Simulation summary

| Compound | Space group | System | Method | Remark | Result |
|---|---|---|---|---|---|
| YMgGe | I4/mmm | - | r2SCAN meta-GGA | - | mean Bader basin volume (Y) 17.4 Å³; mean Bader basin volume (Mg) 8.7 Å³; mean Bader basin volume (Ge) 38.5 Å³ |
| ZnPd₂Mg₆ | P3̄m1 | Cd atom occupying a Mg lattice site (next to 3 Mg, 3 Pd and 1 Zn), 1 out of 24 | r²SCAN+SOC | doubtful: it includes the strain energy of another functional's geometry | substitution energy 0.08 eV |